DFT results

* GaAl<sub>2</sub>N<sub>3</sub> [Cm, no. 8]: DFT-r2SCAN electrons per atom (filled shells, Ga 4s) 0.7, band centre from the valence band top (filled shells, Ga 4s) -6.99 eV, electrons per atom (filled shells, Ga 4p) 1.0, band centre from the valence band top (filled shells, Ga 4p) -3.06 eV, electrons per atom (filled shells, Al 3p) 0.8, band centre from the valence band top (filled shells, Al 3p) -3.12 eV
* La<sub>2</sub>CuZnSi<sub>2</sub> [P-6m2, no. 187]: DFT-r2SCAN electrons per atom (filled shells, Zn 3d) 9.9, band centre from the Fermi level (filled shells, Zn 3d) -7.58 eV, electrons per atom (filled shells, Si 3p) 3.4, band centre from the Fermi level (filled shells, Si 3p) -2.22 eV
* HfRhPt<sub>4</sub> [C2/m, no. 12]: DFT-r2SCAN electrons per atom (filled shells, Hf 5d) 2.9, band centre from the Fermi level (filled shells, Hf 5d) -3.63 eV, electrons per atom (filled shells, Rh 4d) 8.3, band centre from the Fermi level (filled shells, Rh 4d) -2.66 eV, electrons per atom (filled shells, Pt 5d) 8.9, band centre from the Fermi level (filled shells, Pt 5d) -3.51 eV
* Nb3Rh3Pt2 [Pmmm]: DFT-r2SCAN electrons per atom (filled shells, Nb 4d) 4.1, band centre from the Fermi level (filled shells, Nb 4d) -2.87 eV, electrons per atom (filled shells, Rh 4d) 8.2, band centre from the Fermi level (filled shells, Rh 4d) -3.07 eV, electrons per atom (filled shells, Pt 5d) 8.8, band centre from the Fermi level (filled shells, Pt 5d) -4.28 eV
* delafossite LuAgO2 [R-3m]: DFT-r2SCAN electrons per atom (filled shells, O 2p) 5.0, band centre from the valence band top (filled shells, O 2p) -2.81 eV
* CaYZn<sub>2</sub>Al<sub>2</sub> [P-3m1, no. 164]: DFT-r2SCAN electrons per atom (filled shells, Y 4d) 2.6, band centre from the Fermi level (filled shells, Y 4d) -2.28 eV, electrons per atom (filled shells, Zn 3d) 9.9, band centre from the Fermi level (filled shells, Zn 3d) -7.43 eV, electrons per atom (filled shells, Al 3p) 3.0, band centre from the Fermi level (filled shells, Al 3p) -2.06 eV
* C<sub>26</sub>H<sub>36</sub>N<sub>4</sub>O<sub>6</sub> [P-1, no. 2]: r²SCAN+rVV10 electrons per atom (filled shells, C 2p) 2.8, band centre from the valence band top (filled shells, C 2p) -4.31 eV, electrons per atom (filled shells, H 1s) 0.7, band centre from the valence band top (filled shells, H 1s) -4.68 eV, electrons per atom (filled shells, O 2p) 4.7, band centre from the valence band top (filled shells, O 2p) -2.83 eV
* CdP<sub>2</sub> [I4<sub>1</sub>22, no. 98]: DFT-r2SCAN electrons per atom (filled shells, Cd 4d) 10, band centre from the valence band top (filled shells, Cd 4d) -8.60 eV, electrons per atom (filled shells, P 3p) 3.8, band centre from the valence band top (filled shells, P 3p) -3.40 eV
* Nb<sub>3</sub>Mn<sub>8</sub>Fe [P3m1, no. 156]: DFT-r2SCAN electrons per atom (filled shells, Nb 4d) 4.4, band centre from the Fermi level (filled shells, Nb 4d) -2.09 eV, electrons per atom (filled shells, Mn 3d) 5.7, band centre from the Fermi level (filled shells, Mn 3d) -2.67 eV, electrons per atom (filled shells, Fe 3d) 6.5, band centre from the Fermi level (filled shells, Fe 3d) -3.05 eV
* ordered Na<sub>0.25</sub>Li<sub>0.75</sub>PaO<sub>3</sub> [Im-3, no. 204]: DFT-r2SCAN electrons per atom (filled shells, Pa 6d) 1.6, band centre from the valence band top (filled shells, Pa 6d) -2.76 eV, electrons per atom (filled shells, Pa 5f) 1.5, band centre from the valence band top (filled shells, Pa 5f) -1.45 eV, electrons per atom (filled shells, O 2p) 4.7, band centre from the valence band top (filled shells, O 2p) -1.72 eV
* Sr<sub>3</sub>Ga<sub>2</sub>GeSi [Imm2, no. 44]: DFT-r2SCAN electrons per atom (filled shells, Ga 4s) 1.2, band centre from the Fermi level (filled shells, Ga 4s) -6.93 eV, electrons per atom (filled shells, Ga 4p) 2.6, band centre from the Fermi level (filled shells, Ga 4p) -2.81 eV, electrons per atom (filled shells, Ge 4s) 1.5, band centre from the Fermi level (filled shells, Ge 4s) -8.35 eV
* ordered Ba<sub>0.25</sub>Sr<sub>0.25</sub>Ca<sub>0.5</sub> [Cm, no. 8]: DFT-r2SCAN electrons per atom (filled shells, Ba 5p) 6.0, band centre from the Fermi level (filled shells, Ba 5p) -14.52 eV